First-principles data

Compound; Symmetry; System; measured; Method; Remark; Result
TaSr3As3O; Pnma; -; -; HSE06; -; "high-frequency dielectric constant 6.49; n 2.55; optical anisotropy Δn 0.350; sub-gap reflectivity R 0.190; electronic polarizability α_e 34.1 Å³ per formula unit"
Ba3SrGe2S8; Pm; -; -; r2SCAN+D3(BJ)-ATM; -; "⟨ε_∞⟩ 4.556; long-wavelength refractive index n_∞ averaged over polarisation directions 2.135"
ZnInSbTe; R3m; (01-18) surface; -; r2SCAN+rVV10; -; E_surf 0.47 J/m²
SiGe3; R3m; -; -; GFN1-xTB (tight binding); -; minimum optical phonon frequency ω_min at the Γ point (imaginary modes negative) 46.67 cm^-1
Sc-Rh-Ga compound Sc2RhGa2; P4/mbm; -; -; r2SCAN; -; "Re(ε) at 633 nm 7.7; ε_2 at 633 nm 21"
K3DyHo2O6 (potassium dysprosium holmium oxide); C2/m; -; -; r2SCAN; -; energy spacing of the two uppermost valence bands 0.00 eV
Mg22Li2N7F25; P4/mmm; gap: HSE06; -; the Bethe-Salpeter equation (on r2SCAN's bands); -; "E_b^BSE (lowest singlet exciton) 0.810 eV; total oscillator strength of the first bright excitonic transition 0.54 per nm³; oscillator strength of the first bright exciton along its strongest polarization direction 0.8 per nm³; E(S_1) − E(T_1) 76.1 meV"
CaZn2(PO4)2; P-1; -; -; r2SCAN; without LO-TO splitting; highest phonon wavenumber at q = 0 (without LO–TO splitting) 1161 cm^-1
Cu-Zn-Sn compound Cu6Zn2Sn; C2/m; -; -; r2SCAN; -; "per-atom electron population of the occupied Sn(5p) states 3.6; centroid of the occupied Sn 5p PDOS (E_F = 0) -4.04 eV"
ZnPdO3 (zinc palladium oxide); R-3; at 300 K; -; r2SCAN; -; "lattice thermal conductivity κ_L 12 W/m·K; monoisotopic lattice thermal conductivity 12 W/m·K; κ_L at 100 nm grain size 6.6 W/m·K; lattice component of thermal diffusivity 3.9 mm²/s; C_V per unit volume 2.96 MJ/(m³ K); anharmonic phonon linewidth as a percentage of phonon frequency (weighted by heat capacity) 1.2"
CsNaInBi; R3m; -; -; optB86b-vdW; -; theoretical band gap 0.41 eV
WNb2CN2; Amm2; +1.5% shear strain between [010] and [001]; -; PBEsol; -; "electronic DOS in a window of about ±0.2 eV centered on the Fermi energy 0.183 states/eV per atom; strain-induced change in total energy 1.445 meV/atom; shear component of the stress tensor 2.960 GPa"
LiTbGe (lithium terbium germanide); P-62m; valence-band holes; -; r2SCAN + spin-orbit coupling; The undoped crystal's own electrons and holes change the coefficient by 10 μV/K or more up to 10²⁰ per cm³ at 300 K, up to 10²⁰ at 600 K and up to 10²¹ at 900 K, and the second set's often at heavier doping and lower temperature too. Those values, of which some even have their sign reversed, hang on the overlap, and on giving electrons and holes the same relaxation time. r2SCAN can close a real gap. In the DFT code and without spin-orbit coupling, HSE06 gives these bands no gap; "(S²σ/τ)_max at T = 300 K 8.8 ×10¹⁰ W/(m K² s); (S²σ/τ)_max at T = 600 K 23 ×10¹⁰ W/(m K² s); (S²σ/τ)_max at T = 900 K 38 ×10¹⁰ W/(m K² s)"
layered perovskite Ca3Ti2O7(110)/orthorhombic BiNbO4(010) stack; -; -; -; r2SCAN+rVV10 with HSE06 band edges; -; "valence-band edge of Ca3Ti2O7 above that of BiNbO4 -0.607 eV; conduction-band edge of Ca3Ti2O7 above that of BiNbO4 -0.715 eV"
Ti2In5; P4/mbm; -; -; r2SCAN; without LO-TO splitting; highest phonon wavenumber at q = 0 (without LO–TO splitting) 232 cm^-1
3R-molybdenum sulfide selenide; R3m; -; -; r2SCAN+rVV10; -; B_0 54 GPa
BaP8 (barium phosphide); P-1; Si_P, site 2i at 0.1 0.73 0.96; -; r2SCAN with HSE06 band edges; -; FWHM at 300 K of the luminescence from electron capture by a centre of charge 0 0.27 eV
Nb-Cu-Ga compound Nb2CuGa; P4/mmm; -; -; r2SCAN; -; "ε″ (interband, 3 eV) 17; ε″ (interband, 5 eV) 8.6"
GaAl2P3 (gallium aluminum phosphide); Imm2; -2% uniaxial strain along [100]; -; PBEsol; -; "minimum optical phonon frequency ω_min at the Γ point (imaginary modes negative) 110.5 cm^-1; ⟨ε_∞⟩ 9.021; mean κ_lat (T = 300 K) 39.34 W/m·K; average κ_L at 300 K (isotopically pure) 40.22 W/m·K; long-wavelength refractive index n_∞ averaged over polarisation directions 3.004"
Y2Rh4Pt2B (yttrium rhodium platinum boride); I4/mmm; -; -; r2SCAN; -; "mean Bader effective charge Q_B of Y 1.74 e; mean Bader effective charge Q_B of Rh -0.48 e; mean Bader effective charge Q_B of Pt -0.88 e; mean Bader effective charge Q_B of B 0.20 e"
gallium tribromide (GaBr3); P21/c; -; GaBr3 (phase not stated): formation enthalpy -92.4 kcal/mol (298 K); r2SCAN+D3; -; enthalpy of formation -0.92 eV atom⁻¹
Y4Pd2InGe4 (yttrium palladium indium germanide); C2/m; -; -; r2SCAN; -; volume 20.8 Å3/atom
NH4AgCl3; P-4m2; -; -; r2SCAN; -; "wavelength of the dip in reflectivity 410 nm; dip reflectivity R_dip 0.0 %"
CsNaTiO3 (cesium sodium titanium oxide); Cmcm; Na_Ti; -; r2SCAN with HSE06 band edges; further charges may be stable; "transition level ε(-/0) measured from the VBM 1.79 eV; transition level ε(-/0) measured down from the CBM 3.37 eV; transition level ε(2-/-) measured from the VBM 2.27 eV; transition level ε(2-/-) measured down from the CBM 2.89 eV; transition level ε(3-/2-) measured from the VBM 3.53 eV; transition level ε(3-/2-) measured down from the CBM 1.64 eV"